Within r2SCAN, trirutile CoSb2O6 is found to have a cohesive energy of 4.50 eV/atom. Ba2NiWO6 (space group Fm-3m) was studied in r2SCAN+rVV10, where its cohesive energy equals 6.18 eV/atom.